Q: What does r2SCAN + SOC give for Ca3As4 (Fdd2)?
A: The SOC-corrected r2SCAN band gap is 0.68 eV.

Task: estimate the r2SCAN+rVV10 result for Cs2UCd2As4 (C2/m, No. 12).
Answer: net magnetic moment μ 0.00 μ_B/atom

Task: estimate the DFT (r2SCAN) result for the (01-1) facet of AgPtF6 (P-1, No. 2) (top layer F, then F and 2 F, from the bulk band edges).
Answer: conduction band minimum below the vacuum level 8.02 eV

Q: What does DFT (PBEsol) give for B2 RuSi?
A: The resistivity of a square wire of width 8 nm at 300 K is 23.3 μΩ cm.